DFT results

Task: estimate the HSE06+TS (on r2SCAN+rVV10's structures) result for Bi2Sb2TeSe5 [P21/m] (scheme: MBD-FI, parts: layers).
Answer: E_exf (HSE06+TS) 12.8 meV/Å²